| Compound | Symmetry | Method | Heat of fusion by a potential corrected by DFT [kJ/mol] | Change of volume on melting by a potential corrected by DFT [%] | Melting point [K] | experiment |
|---|---|---|---|---|---|---|
| Ni3In2Pb | P6/mmm | PET-OMat corrected by r²SCAN, by thermodynamic integration | 94.2 | 2.4 | 950 | - |
| Pt11In5 | P2/m | PET-MAD corrected by r²SCAN, by thermodynamic integration | 267 | 7.8 | 1181 | - |
| Mg5Hg3 | P63/mcm | PET-MAD corrected by r²SCAN, by thermodynamic integration | 75.2 | 4.0 | 788 | melting point = 562 °C |